Calculated properties

Formula; Symmetry; Method; Result
cubic Mn2O7Y2; Fd-3m, #227; DFT (PBEsol); "conventional cell volume (Z = 8) 957.3 Å³; volume per atom 10.88 Å³"
tetragonal Ge2NiRhSr; P4/nmm, #129; DFT (r2SCAN); "volume of the conventional unit cell 178.4 Å³; number of atoms in the cell 10"